Ga2Te5 (digallium pentatelluride) in No. 124
functional: r2SCAN+rVV10
conventional cell volume (Z = 2): 453.2 Å³

MnSnNP in No. 156
functional: PBEsol
conventional cell volume: 64.28 Å³
number of atoms in the cell: 4